First-principles data

yttrium gallium nitride (YGa3N4) (No. 221)
functional: r2SCAN
volume of the conventional unit cell (Z = 1): 88.88 Å³
volume per atom: 11.11 Å³